Calculations on triclinic Cd$_{2}$PbS$_{2}$Se [No. 1] with PET-OMAD-S (machine-learned potential) (remark: without LO-TO splitting) yield a highest zone-center phonon frequency of 257 cm⁻¹. With r2SCAN+rVV10, we obtain for CuC10N2H8I2Cl2 [P-1] an electrons per atom (filled shells, N 2p) of 3.4, a band centre from the valence band top (filled shells, N 2p) of -5.14 eV, an electrons per atom (filled shells, H 1s) of 0.7, a band centre from the valence band top (filled shells, H 1s) of -6.39 eV, an electrons per atom (filled shells, Cu 3d) of 9.3 and a band centre from the valence band top (filled shells, Cu 3d) of -2.20 eV.